Simulation summary

[PET-OMat-S (machine-learned potential)] Au2InPdSb2 [R3m, no. 160]: unit cell volume (hexagonal axes) = 428.3 Å³, number of formula units Z = 3
[r2SCAN] SrCa2(TeO3)3 [P21, no. 4]: unit cell volume = 532.2 Å³, number of atoms in the cell = 30, volume per atom = 17.74 Å³
[PBEsol] Ru3Co [P-6m2, no. 187]: unit cell volume (4 atoms) = 50.72 Å³, volume per atom = 12.68 Å³
[r2SCAN] tetragonal strontium magnesium molybdate: unit cell volume (Z = 2) = 246.0 Å³, volume per atom = 12.30 Å³